r2SCAN gives NiTi2Sb (P21/m) an average interband ε₂ between 800 and 2500 nm of 33.

r2SCAN gives BaIr2GaP (I4mm) an average interband ε₂ between 800 and 2500 nm of 17.